formula	symmetry	system	functional	core-level binding energy referenced to the Fermi level [eV]	core-level shift (CLS) [eV]	initial-state contribution to the core-level shift [eV]	screening contribution to the core-level shift [eV]
tetragonal Nb21S8	I4/m, no. 87	Nb 3d core level, reference: niobium, in space group 229	r2SCAN	203.14	0.84	0.89	-0.05